PBEsol run on Os2Fe4GaSn [Amm2], +2.4% biaxial strain in the (010) plane, other dimensions held finished: density of states within about 0.2 eV of the Fermi level = 0.902 states/eV per atom, spin polarisation near the Fermi level = -7.85 %, largest spin moment on one atom = 2.365 μB, energy relative to the unstrained cell = 19.51 meV/atom, mean in-plane stress, positive in tension = 9.413 GPa
PBEsol run on LaScS2 (lanthanum scandium sulfide) [No. 123], same cell size and shape as LaYS2 finished: density of states within about 0.2 eV of the Fermi level = 0.689 states/eV per atom, mean Fermi velocity = 5.306 10⁵ m/s, Drude plasma energy (mean over directions) = 5.368 eV, Drude plasma energy (in the basal plane) = 5.362 eV, Drude plasma energy (along c) = 5.381 eV, resistivity times mean free path, ρλ (mean over directions) = 10.76 10⁻¹⁶ Ω m²